Simulation summary

[r2SCAN+rVV10 with HSE06 band edges] 1L-InOBr/1L-GaGeTe: electron barrier from GaGeTe into InOBr = -0.511 eV
[r2SCAN+rVV10 with HSE06 band edges] 1L-MoₓW₁₋ₓS₂ (x = 0.5)/1L-WSeS: electron barrier from WSeS into Mo₀.₅W₀.₅S₂ = 0.00400 eV
[r2SCAN+rVV10 with HSE06 band edges] 1L-CdCl₂/1L-GaGeTe: electron barrier from GaGeTe into CdCl₂ = 0.193 eV
[r2SCAN+rVV10 with HSE06 band edges] 1L-PtTe₂/1L-MoₓW₁₋ₓTe₂ (x = 0.25): electron barrier from Mo₀.₂₅W₀.₇₅Te₂ into PtTe₂ = -0.225 eV
[r2SCAN+rVV10 with HSE06 band edges] SnSe2 on Mo0.75W0.25S2: electron barrier from Mo₀.₇₅W₀.₂₅S₂ into SnSe₂ = -0.965 eV
[r2SCAN+rVV10 with HSE06 band edges] MgAl2S4 on HfNI: electron barrier from HfNI into MgAl₂S₄ = 0.912 eV
[r2SCAN+rVV10 with HSE06 band edges] HfSe3 on PtTe2 (remark: unreliable, as it has next to no gap): electron barrier from PtTe₂ into HfSe₃ = -0.511 eV
[r2SCAN+rVV10 with HSE06 band edges] HfS3 on MoTeSe: electron barrier from MoTeSe into HfS₃ = -0.426 eV
[r2SCAN+rVV10 with HSE06 band edges] Mg(OH)2 on HfNI: electron barrier from HfNI into Mg(OH)₂ = 2.85 eV
[r2SCAN+rVV10 with HSE06 band edges] Mo0.25W0.75S2 on ZrS2: electron barrier from ZrS₂ into Mo₀.₂₅W₀.₇₅S₂ = 1.056 eV
[r2SCAN+rVV10 with HSE06 band edges] Mo0.5W0.5Te2 on PtSSe: electron barrier from PtSSe into Mo₀.₅W₀.₅Te₂ = 0.241 eV
[r2SCAN+rVV10 with HSE06 band edges] BN on WSeTe: electron barrier from WSeTe into BN = 2.03 eV
[r2SCAN+rVV10 with HSE06 band edges] 1L-CdI₂/1L-SnS₂: electron barrier from SnS₂ into CdI₂ = 1.37 eV
[r2SCAN+rVV10 with HSE06 band edges] 1L-HfSe₂/1L-SiH: electron barrier from SiH into HfSe₂ = -2.12 eV
[r2SCAN+rVV10 with HSE06 band edges] 1L-HfSSe/1L-InSe: electron barrier from InSe into HfSSe = -0.699 eV